DFT results

crystal  space group  functional  formation energy per atom [eV atom⁻¹]
Cu$_2$Au$_2$Ga  C2/c  r²SCAN  -0.10